Calculated properties

Within r²SCAN, BaHfSi3O9 (P-6c2, No. 188) is found to have a largest linear electro-optic coefficient of 1.36 pm/V, a largest product of the cubed refractive index and the Pockels coefficient of 6.42 pm/V and a highest n³r normalized by the relative permittivity in the field direction of 0.75 pm/V.
CaZr(AsO4)2 (I-4m2) was studied in r²SCAN, where its largest linear electro-optic coefficient equals 3.59 pm/V, its largest product of the cubed refractive index and the Pockels coefficient equals 25.3 pm/V and its highest n³r normalized by the relative permittivity in the field direction equals 2.32 pm/V.
BaSrAuSb (F-43m, No. 216) was studied in r²SCAN and r²SCAN+rVV10, where its largest linear electro-optic coefficient equals 1.85 pm/V, its largest product of the cubed refractive index and the Pockels coefficient equals 124 pm/V, its highest n³r normalized by the relative permittivity in the field direction equals 4.53 pm/V and its RI equals 4.064.
Within r²SCAN and r²SCAN+rVV10, GaPSe2S2 (P1, No. 1) is found to have a largest linear electro-optic coefficient of 8.87 pm/V, a largest product of the cubed refractive index and the Pockels coefficient of 138 pm/V and a highest n³r normalized by the relative permittivity in the field direction of 15.7 pm/V.